DFT results

Q: What does r2SCAN meta-GGA give for Na6HCl5 (C2/m, #12)?
A: The closest Na–H contact distance is 2.63 Å and the closest Na–Cl contact distance is 2.75 Å.

Task: estimate the r2SCAN meta-GGA result for Sn3GaMg4Ba2 (P-4m2, #115).
Answer: closest Mg–Sn contact distance 2.86 Å, closest Mg–Ga contact distance 2.88 Å and closest Ba–Sn contact distance 3.70 Å

Task: estimate the r2SCAN meta-GGA result for Ca2Na3SbS6 (C2/m, #12).
Answer: closest Sb–S contact distance 2.53 Å, closest Ca–S contact distance 2.81 Å and closest Na–S contact distance 2.83 Å

Task: estimate the r2SCAN meta-GGA result for KYN4H8 (C2/c, #15).
Answer: closest N–H contact distance 1.02 Å, closest Y–N contact distance 2.35 Å and closest K–N contact distance 2.87 Å

Q: What does r2SCAN meta-GGA give for Ni5Ca2Sb3 (Cmc2_1, #36)?
A: The closest Ni–Sb contact distance is 2.46 Å, the smallest nickel–nickel separation d_min is 2.47 Å and the closest Ca–Ni contact distance is 2.90 Å.

Q: What does r²SCAN+U give for V4O7F5 (C2, #5)?
A: The closest V–O contact distance is 1.61 Å and the closest V–F contact distance is 1.84 Å.

Q: What does r2SCAN meta-GGA give for K2VS2F (P-3m1)?
A: The closest V–S contact distance is 2.49 Å, the closest K–F contact distance is 2.65 Å and the closest K–S contact distance is 3.10 Å.

Task: estimate the r2SCAN meta-GGA result for Zn5Ni3 (Cmmm, #65).
Answer: closest Ni–Zn contact distance 2.48 Å and smallest zinc–zinc separation d_min 2.53 Å

Task: estimate the r2SCAN meta-GGA result for NbScO4 (C2/m, #12).
Answer: closest Nb–O contact distance 1.81 Å and closest Sc–O contact distance 2.02 Å

Task: estimate the r2SCAN meta-GGA result for NaAcTe2O6 (C2/c, #15).
Answer: closest Te–O contact distance 1.87 Å, closest Na–O contact distance 2.29 Å and closest Ac–O contact distance 2.62 Å

Task: estimate the r2SCAN meta-GGA result for Sn4Ag4Sr3 (Immm, #71).
Answer: closest Ag–Sn contact distance 2.71 Å, closest Sr–Ag contact distance 3.54 Å and closest Sr–Sn contact distance 3.54 Å

Q: What does r²SCAN+U give for Li5CuP3O11 (P-1, #2)?
A: The closest P–O contact distance is 1.51 Å, the closest Li–O contact distance is 1.88 Å and the closest Cu–O contact distance is 1.91 Å.